Simulation summary

CsRbSr2As2 (space group P4mm); r²SCAN+rVV10; cell volume per atom: 39.7 A^3/atom
TlMnCrCl6 (space group P312); r²SCAN+U+rVV10; mean Mn spin moment together with the spin it induces in its surroundings: 5 μB; mean Cr spin moment together with the spin it induces in its surroundings: 3 μB
Fe3AlSi2 (space group P4/mmm); DFT (r2SCAN); T_c using a Morel–Anderson pseudopotential μ* of 0.10: 0.00 K; T_c using a Morel–Anderson pseudopotential μ* of 0.16: 0.00 K
Y2Ni6B (space group Fm-3m); DFT (r2SCAN); total magnetic moment per atom: 0.11 μ_B/atom
alpha-tetraphosphorus tetrasulfide; r²SCAN+rVV10; distance to the convex hull: 24 meV/atom; cohesive energy E_c: 3.47 eV/atom; mass per unit volume: 2.26 g/cm³ [observed: density = 2.22 g/cm³ (α, 290 K, monoclinic)]
ordered Sr0.25Ca0.75Mg2(01-12) slab (space group R3m), 2 Ca termination above 2 Mg; DFT (r2SCAN); electron work function: 3.09 eV
CaIrVO6 (space group C2/c); DFT (r2SCAN); EFG V_zz (Ca): -2.42 ×10²¹ V/m²; η of the EFG at Ca: 0.09; Ca quadrupolar coupling constant C_Q (absolute value): 2.39 MHz; position of the highest-frequency peak in the calcium NQR spectrum: 0.512 MHz; EFG V_zz (V): 3.91 ×10²¹ V/m²; η of the EFG at V: 0.72
AgVBr4 (space group C2/c); r²SCAN+U+rVV10; electron DOS mass m_de: 2.9 m_0; N_C (300 K): 1.2e+20 cm⁻³; spacing of the two lowest conduction bands in the spin channel of the CBM: 0.00 eV; energy of the opposite-spin conduction band minimum above the CBM: 1.29 eV; effective mass (holes): 2.2 m_0; hole density-of-states effective mass: 2.2 m_0
Sc2Ni2Si (space group Immm), -0.75% biaxial strain in the (001) plane; DFT (r2SCAN) (remark: without LO-TO splitting); highest Γ-point phonon frequency: 399 1/cm
RhSn2 (space group I4/mcm), Hf substituting for Rh, 1 in 8; AM05; electronic DOS in a window of about ±0.4 eV centered on the Fermi energy: 0.421 states/eV per atom
InGaO3 (space group R-3), native Ga interstitial (Ga_i), in the growth that favours it most; r²SCAN with HSE06 band edges (remark: further charges may be stable); E_form at the VBM (q = +3): -7.09 eV; E_form at the VBM (q = +2): -3.82 eV; E_form at the VBM (q = 0): 2.92 eV
C20H20F6O4PS8 (space group P-1); r²SCAN+rVV10; imaginary part of the interband dielectric function at 0.5 eV: 0.02; imaginary part of the interband dielectric function at 0.75 eV: 0.60; imaginary part of the interband dielectric function at 1 eV: 0.69; imaginary part of the interband dielectric function at 1.25 eV: 0.82; imaginary part of the interband dielectric function at 1.5 eV: 2.3; imaginary part of the interband dielectric function at 2 eV: 0.07